{"formula": "PdCuInBi", "sg": "P3m1", "xc": "optB88-vdW", "unit-cell volume [Å³]": 87.31, "number of atoms in the cell": 4}
{"formula": "Ca2SnBiO6", "sg": "No. 146", "xc": "DFT-r2SCAN", "unit-cell volume (hexagonal axes, Z = 3) [Å³]": 418.9, "volume per atom [Å³]": 13.96}
{"formula": "SrInN", "sg": "No. 129", "xc": "r2SCAN+D3(BJ)-ATM", "unit-cell volume (Z = 2) [Å³]": 123.6, "volume per atom [Å³]": 20.59}
{"formula": "CsKNaUCl6", "sg": "F-43m", "xc": "OFR2", "unit-cell volume [Å³]": 1230, "number of formula units Z": 4}
{"formula": "CaNb2F11", "sg": "Ibam", "xc": "DFT-r2SCAN", "unit-cell volume [Å³]": 795.2, "number of atoms in the cell": 56}
{"formula": "InGa4N3Bi2", "sg": "No. 160", "xc": "DFT-r2SCAN", "unit-cell volume (hexagonal axes, Z = 3) [Å³]": 557.0}
{"formula": "BeO2", "sg": "No. 205", "xc": "PET-OMat-S (machine-learned potential)", "unit-cell volume [Å³]": 80.67, "number of formula units Z": 4, "volume per atom [Å³]": 6.723}
{"formula": "Cu", "sg": "Fm-3m", "xc": "DFT-PBEsol", "unit-cell volume [Å³]": 45.41, "number of atoms in the cell": 4, "volume per atom [Å³]": 11.35}